Calculated properties

crystal & symmetry & functional & result \\
\hline
CaHfNi$_{4}$Si$_{4}$ & P4/mmm, tetragonal & r2SCAN & unit cell volume (Z = 1) 141.9 Å³ \\
ZnCl$_{2}$ (zinc dichloride) & P4$_{2}$/mnm, tetragonal & MACE-MPA-0 (machine-learned potential) & unit cell volume 137.5 Å³; number of atoms in the cell 6 \\
EuPtSn & Pnma, orthorhombic & PBE+U & unit cell volume 292.8 Å³; number of formula units Z 4; volume per atom 24.40 Å³ \\
CsNbCl3 & P63/mmc & r2SCAN & unit cell volume (Z = 2) 284.1 Å³ \\